According to r2SCAN, ZrNbCo [Fddd] has an interband imaginary permittivity ε″ at 0.5 eV of 123, an interband imaginary permittivity ε″ at 0.75 eV of 81, an interband imaginary permittivity ε″ at 1 eV of 69, an interband imaginary permittivity ε″ at 1.25 eV of 47, an interband imaginary permittivity ε″ at 1.5 eV of 36 and an interband imaginary permittivity ε″ at 2 eV of 25.
According to r²SCAN+rVV10, C14H16N2S4 [C2/c] has a C–H nearest-neighbor distance of 1.08 Å, a C–N nearest-neighbor distance of 1.28 Å, a shortest C–C distance of 1.39 Å and a C–S nearest-neighbor distance of 1.74 Å.
At the r2SCAN level, Cr3Si-type Nb3Sb shows a phonon energy at which the cumulative resistivity at 77 K reaches 50% of its total of 20 meV.
According to r2SCAN, Sc8Se [P-62m, no. 189] has a shear modulus of 41.5 GPa, an elastic modulus (E) of 102 GPa, a Poisson's coefficient ν of 0.22, a theoretical density of 3.47 g/cm3, a hydrostatic bulk modulus of 61.5 GPa and a universal anisotropy index A^U of 0.23.
According to HSE06 + spin-orbit coupling, mobile holes (h⁺) in beta-MgAgSb [P4/nmm, no. 129] has a max. power factor/τ (T = 300 K) of 0.79 ×10¹⁰ W/(m K² s), a max. power factor/τ (T = 600 K) of 3.8 ×10¹⁰ W/(m K² s) and a max. power factor/τ (T = 900 K) of 9.8 ×10¹⁰ W/(m K² s).
According to HSE06, a pair made of Ti incorporated on the Ga sublattice and H at an interstitial site in monoclinic Ga2O3 has a charge-state transition level (2+/1+) referenced to the VBM of 3.13 eV and a charge-state transition level (2+/1+) under the CBM of 1.05 eV.
At the r2SCAN level, FeSn2 [Fddd, no. 70] shows a zz component of the Fe electric-field-gradient tensor in its principal axis system of -1.20 ×10²¹ V/m² and a Fe-site field-gradient asymmetry parameter of 0.39.
At the PBEsol level, Y3InS6 [R3, no. 146] shows a B_0 of 76 GPa.